r2SCAN meta-GGA predicts that V3CAs (No. 63) has a total magnetic moment per atom of 0.00 μB per atom.
r2SCAN+rVV10 gives I4/mmm In(001) on Pm-3m BaZrO3(100) a shortest nearest-neighbor distance across the interface of 2.29 angstrom and an interface dipole of 2.82 eV.
HISS predicts that the (11-20) face of Ca3InO (No. 194) (slab thickness = 13.7 Å) has a calculated bandgap energy of 0.00 eV.
r2SCAN+rVV10 shifted to the HSE06 gap predicts that K2LiRhCl6 (No. 164) has a refractive index n (λ → ∞) of 1.83, an optical dielectric constant of 3.33, an index of refraction at 589 nm of 1.87, a Δn(λ → ∞) of 0.002, an optical birefringence at 589 nm of 0.000 and an Abbe number Vd of 23.
r2SCAN meta-GGA predicts that Lu3IrO7 (P21/m) has an average partial charge on lutetium by Bader partitioning of 2.23 e, an average partial charge on iridium by Bader partitioning of 2.06 e and an average partial charge on oxygen by Bader partitioning of -1.25 e.
HSE06+D3(BJ) predicts that Hf3ZrS5Te3 (P3m1) (+2.4% biaxial strain in the (0001) plane, other dimensions held) has a calculated direct band gap of 0.796 eV.
r2SCAN meta-GGA predicts that neutral V(Ir) in ZrIrSn (No. 190) (2b position, fractional coordinates (0, 0, 0.25), iridium-rich conditions) has a formation enthalpy of 2.09 eV.
r2SCAN+rVV10 shifted to the HSE06 gap gives Li2NpPuBr8 (No. 2) a n(589 nm) at 41° from the a axis of 1.84, a refractive index at 589 nm for light polarized at 47° to b of 1.92 and a refractive index (589 nm, 16° from c) of 1.99.
r2SCAN+rVV10 gives GeTeSe glass (atomic ratio Ge:Te:Se = 24:14:62) (remark: a learned potential made the glass) a constant-volume specific heat (harmonic approximation, 100 K) of 0.206 J g⁻¹ K⁻¹, a constant-volume specific heat (harmonic approximation, 150 K) of 0.244 J g⁻¹ K⁻¹, a constant-volume specific heat (harmonic approximation, 200 K) of 0.264 J g⁻¹ K⁻¹, a constant-volume specific heat (harmonic approximation, 250 K) of 0.274 J g⁻¹ K⁻¹, a constant-volume specific heat (harmonic approximation, 300 K) of 0.281 J g⁻¹ K⁻¹ and a constant-volume specific heat (harmonic approximation, 400 K) of 0.287 J g⁻¹ K⁻¹.
r2SCAN+rVV10 shifted to the HSE06 gap gives grumiplucite (Bi2HgS4) a refractive index (589 nm, 21° from c) of 3.61, a n(589 nm) at 50° from the a axis of 3.70 and a b-axis refractive index at 589 nm of 3.75.
r2SCAN with HSE06 band edges predicts that S(i) in olivine-type Ca2SiS4 has a (2+/+) thermodynamic transition level above the valence band edge of 0.56 eV, a (2+/+) thermodynamic transition level below the conduction band edge of 3.69 eV, a (+/0) thermodynamic transition level above the valence band edge of 0.82 eV, a (+/0) thermodynamic transition level below the conduction band edge of 3.43 eV, a (0/2-) thermodynamic transition level above the valence band edge of 2.60 eV and a (0/2-) thermodynamic transition level below the conduction band edge of 1.65 eV.
r2SCAN+rVV10 with HSE06 band edges gives Pb(111) (Fm-3m) deposited on Pr2O2Te(101) (I4/mmm) (remark: this method failed a lab check: a barrier's change between two metals on one substrate; 4f levels left out) an n-type SBH of 1.33 eV and a p-type SBH of 0.92 eV.
SevenNet-l3i5 (machine-learned potential) predicts that Co6InGa3Al2 (No. 8) has a lowest ω_opt(Γ) (< 0 if imaginary) of 92.58 cm-1.
r2SCAN meta-GGA predicts that Ca(SCN)2 (C2/c) has an average on-site harmonic force constant for calcium of 72 N/m, an average on-site harmonic force constant for carbon of 754 N/m, an average on-site harmonic force constant for nitrogen of 580 N/m and an average on-site harmonic force constant for sulfur of 234 N/m.
r2SCAN+U gives Li4Co3O7 (No. 2) a total magnetic moment per atom of 0.00 μB per atom.
r2SCAN+rVV10 gives CaLa2N (P-3m1) (remark: metallic, and in good metals electrons carry most of the heat) a bulk/shear modulus ratio of 2.39, a longitudinal speed of sound of 3.61 km s⁻¹, a speed of sound (transverse waves) of 1.87 km s⁻¹, a Debye sound velocity vD of 2.09 km s⁻¹, a T_Debye of 201 K and a glass limit of κ_lat of 0.42 W/(m·K).
r2SCAN + spin-orbit coupling gives Cs2Pt3Se4 (No. 69) an intrinsic a-axis conductivity per unit relaxation time (σa/τ) at T = 900 K of 0.0014 ×10¹⁸ per Ω m s, an intrinsic b-axis conductivity per unit relaxation time (σb/τ) at T = 900 K of 0.0012 ×10¹⁸ per Ω m s and a σcc/τ at zero doping and T = 900 K of 0.0011 ×10¹⁸ per Ω m s.
r2SCAN+U gives Cr2(PO4)I (No. 14) a calculated bandgap energy of 1.66 eV.
r2SCAN meta-GGA gives ZnTa2N4 (No. 227) a bulk modulus of 223 GPa.
r2SCAN meta-GGA gives Pt9In2Ga (No. 123) an elastic stiffness C11 of 293 GPa, an elastic stiffness C12 of 194 GPa, an elastic stiffness C13 of 190 GPa, an elastic stiffness C33 of 296 GPa, an elastic stiffness C44 of 85.9 GPa and an elastic stiffness C66 of 87.3 GPa.
r2SCAN meta-GGA predicts that URuSb2 (No. 129) has a bulk modulus K of 85 GPa.
r2SCAN meta-GGA gives alpha-MgH2 (P42/mnm) a convex hull distance ΔE_hull of 0.0 meV/atom, a cohesive energy (E_coh) of 2.39 eV per atom and a D_calc of 1.45 g/cm3. Experimentally, it has a cohesive energy of 2.27 eV per atom and a density of 1.45 g/cm³ (tetragonal, 298 K).
HSE06 + spin-orbit coupling gives holes in the valence band of Ag2CdGeTe2Se2 (No. 5) a maximum power factor divided by relaxation time at room temperature of 9.7 ×10¹⁰ W/(m K² s), a maximum power factor divided by relaxation time at 600 K of 28 ×10¹⁰ W/(m K² s) and a maximum power factor divided by relaxation time at 900 K of 47 ×10¹⁰ W/(m K² s).
r2SCAN meta-GGA predicts that HfRuIrZn (No. 216) has a formation energy from the elements of -0.61 eV per atom.
r2SCAN + spin-orbit coupling predicts that holes in Zn(NH3)2Se4 (P21) (remark: The undoped crystal's own electrons and holes change the coefficient by 10 μV/K or more up to 10¹⁸ per cm³ at 900 K, and the second set's often at heavier doping and lower temperature too. Those values hang on the gap, and on giving electrons and holes the same relaxation time. r2SCAN usually makes a gap too narrow. HSE06 gives these bands a gap of 1.80 eV) has a Seebeck coefficient (1e+18 cm⁻³ doping, 900 K) of 619 μV/K, a Seebeck coefficient (1e+19 cm⁻³ doping, 900 K) of 553 μV/K, a Seebeck coefficient (1e+20 cm⁻³ doping, 900 K) of 357 μV/K and a Seebeck coefficient (1e+21 cm⁻³ doping, 900 K) of 161 μV/K.
r2SCAN+U and HSE06 gives low-temperature 4H-SrMnO3 a vibrational frequency with the highest IR intensity of 357 cm-1, an integrated intensity of the strongest infrared absorption band of 1233 km/mol, a sum of infrared (IR) band intensities of 5819 km/mol and a maximum polar-mode LO frequency ωLO of 819 cm-1.
HSE12s predicts that Au4Li4Ge (No. 139) has an average volume per atom of 16.5 Å^3/atom.
r2SCAN + spin-orbit coupling predicts that electrons in Mg2TaN3 (Cmc21) has a maximum power factor divided by relaxation time at room temperature of 8.5 ×10¹⁰ W/(m K² s), a maximum power factor divided by relaxation time at 600 K of 24 ×10¹⁰ W/(m K² s) and a maximum power factor divided by relaxation time at 900 K of 36 ×10¹⁰ W/(m K² s).
r2SCAN+rVV10 predicts that LiSO3Cl (C2/m) has an electron effective mass m* of 1.50 m₀.
a dielectric-dependent hybrid + spin-orbit coupling predicts that the SrSnxTi1−xO3 (x = 0.25)/LaAlO3 interface, coherently strained to (001)-oriented La0.5Y0.5Al0.5Sc0.5O3 has a hole barrier from SrSn0.25Ti0.75O3 into LaAlO3 of -0.152 eV, a calculated energy gap of SrSn0.25Ti0.75O3 of 3.89 eV and a calculated energy gap of LaAlO3 of 5.42 eV.
r2SCAN meta-GGA predicts that LaCu2Ge2 (No. 139) has a D_calc of 7.554 g/cm3, a nearest-neighbor distance averaged over all atoms of 2.617 angstrom, a unit-cell edge length a of 4.218 angstrom, a c of 10.16 angstrom and an avg. NN distance at the Cu site (4 neighbors) of 2.461 angstrom. Experiment gives it a = 4.265, c = 10.17 Å (CeAl2Ga2 type).
r2SCAN meta-GGA predicts that TiNbPt2 (P4/mmm) has an interband contribution to ε2 at 0.5 eV of 19, an interband contribution to ε2 at 0.75 eV of 21, an interband contribution to ε2 at 1 eV of 29, an interband contribution to ε2 at 1.25 eV of 37, an interband contribution to ε2 at 1.5 eV of 43 and an interband contribution to ε2 at 2 eV of 26.